Simulation summary

DFT-r2SCAN gives C14 ScOs₂ a volume of the unit cell of 198.1 Å³, a number of formula units Z of 4 and a volume per atom of 16.51 Å³.
DFT-HSE06 predicts that Fe2NiTe3 (R-3c) has a volume of the unit cell (hexagonal axes) of 644.4 Å³ and a number of formula units Z of 6.
DFT-r2SCAN gives Mg6GeO8 (Fm-3m) a volume of the unit cell of 589.8 Å³ and a number of atoms in the cell of 60.
DFT-r2SCAN gives KAlSe₂ (I4/mcm, #140) a volume of the unit cell (Z = 4) of 419.4 Å³.
PET-MAD-S 1.6 (machine-learned potential) predicts that Mg₃Be₃Se₄Te₂ (P3m1, #156) has a volume of the unit cell of 284.2 Å³ and a number of formula units Z of 1.
DFT-PBEsol predicts that SrLaCa₂Au₄Ga₄ (C2/m, #12) has a volume of the unit cell (Z = 2) of 528.9 Å³.
DFT-r2SCAN gives wurtzite BN a volume of the unit cell (Z = 2) of 23.58 Å³ and a volume per atom of 5.896 Å³.
DFT-r2SCAN gives Sc₄Hf₄C₇ (P2/m, #10) a volume of the unit cell of 203.7 Å³, a number of formula units Z of 1 and a volume per atom of 13.58 Å³.
HISS gives CoPd2PtTe6 (R-3) a volume of the unit cell (hexagonal axes) of 683.6 Å³ and a number of formula units Z of 3.
DFT-PBEsol gives LiAlSi2O6 (C2/c) a volume of the unit cell (40 atoms) of 392.5 Å³.
DFT-r2SCAN gives MgRh₂Si (Fm3̄m, #225) a volume of the unit cell of 210.8 Å³ and a number of atoms in the cell of 16.
DFT-PBE gives ZrTiGe₂Si₂ (C2, #5) a volume of the unit cell of 196.7 Å³, a number of atoms in the cell of 12 and a volume per atom of 16.40 Å³.
rVV10 predicts that TaS₂IBr (P1̄, #2) has a volume of the unit cell (Z = 2) of 269.3 Å³.
MACE-MPA-0 (machine-learned potential) gives CsNaNb₂O₆ (Pm, #6) a volume of the unit cell of 162.2 Å³ and a number of atoms in the cell of 10.
DFT-r2SCAN gives V₅Fe₆Sn (Immm, #71) a volume of the unit cell of 316.3 Å³ and a number of atoms in the cell of 24.
r2SCAN+rVV10 gives NaHgCl3 (Pnma) a volume of the unit cell of 517.4 Å³ and a number of formula units Z of 4.
r2SCAN+D4 gives CN₂S₂Cl₂ (C2/m, #12) a volume of the unit cell of 614.6 Å³, a number of formula units Z of 4 and a volume per atom of 21.95 Å³.
DFT (LDA) gives K₆Hg₃O (C2/m, #12) a volume of the unit cell of 663.8 Å³ and a number of atoms in the cell of 20.
Stillinger-Weber (force field) predicts that 8H-ZnS has a volume of the unit cell of 315.9 Å³ and a number of formula units Z of 8.
DFT-r2SCAN gives KLi₄CuO₂Se (P4/mmm, #123) a volume of the unit cell of 148.7 Å³ and a number of formula units Z of 1.
HISS predicts that IrCuO4 (Cmmm) (remark: doubtful) has a volume of the unit cell (Z = 2) of 118.8 Å³ and a volume per atom of 9.903 Å³.
HSE12s predicts that Ti₄Ta₄CrMo (P1̄, #2) has a volume of the unit cell (10 atoms) of 167.1 Å³ and a volume per atom of 16.71 Å³.
r2SCAN+rVV10 predicts that Ag₂WS₄ (I4̄2m, #121) has a volume of the unit cell (14 atoms) of 335.4 Å³.
EAM (force field) predicts that Pd₄Au₅ (Immm, #71) has a volume of the unit cell of 287.4 Å³, a number of atoms in the cell of 18 and a volume per atom of 15.97 Å³.